First-principles data

formula, symmetry, theory, remark, result
SmCr2Fe4Sb6, Cmcm, DFT (PBE), -, conventional cell volume (Z = 4) 955.8 Å³
tetragonal AuGaSe2, "P4_2/m, #84", DFT-LDA, doubtful: it relaxed to a cell whose proportions differ from the given one's by over 8%, conventional cell volume 214.0 Å³; number of formula units Z 2
cubic MgLa2Al, "Fm-3m, #225", DFT (PBEsol), -, conventional cell volume (16 atoms) 444.2 Å³
tetragonal Ti3SnS8, "P-4m2, #115", DFT (PBE), -, conventional cell volume 233.9 Å³; number of formula units Z 1